{"formula": "tetragonal NaAlGa", "sg": "P4/nmm, #129", "xc": "DFT (PBEsol)", "unit cell volume (Z = 2) [Å³]": 128.4}
{"formula": "orthorhombic ThFe2B2", "sg": "Fddd, #70", "xc": "DFT (r2SCAN)", "unit cell volume (40 atoms) [Å³]": 508.8}
{"formula": "monoclinic MgIn2SiP4", "sg": "Pc, #7", "xc": "r²SCAN+rVV10", "unit cell volume [Å³]": 368.8, "number of atoms in the cell": 16}
{"formula": "Sc6SiTe4S", "sg": "C2/m", "xc": "DFT (r2SCAN)", "unit cell volume (Z = 2) [Å³]": 565.7, "volume per atom [Å³]": 23.57}
{"formula": "hexagonal ScOs2", "sg": "P63/mmc, #194", "xc": "LAK", "unit cell volume [Å³]": 202.2, "number of atoms in the cell": 12, "volume per atom [Å³]": 16.85}
{"formula": "orthorhombic rhodium germanide", "xc": "SevenNet-0 (machine-learned potential)", "unit cell volume [Å³]": 123.6, "number of atoms in the cell": 8}
{"formula": "LiAcSbH", "sg": "P3m1", "xc": "hybrid DFT (HSE06)", "unit cell volume (4 atoms) [Å³]": 83.64, "volume per atom [Å³]": 20.91}
{"formula": "orthorhombic CaSn2Se3", "sg": "Immm, #71", "xc": "SCAN", "unit cell volume [Å³]": 326.2, "number of formula units Z": 2, "volume per atom [Å³]": 27.18}